Calculated properties

formula & space group & functional & alloy formation enthalpy from the Immm parent compounds K₂PtTe₂ and K₂PtSe₂ [meV/atom] \\
\hline
K2PtTeSe & C2/m & DFT-HSE06 & 15.59 \\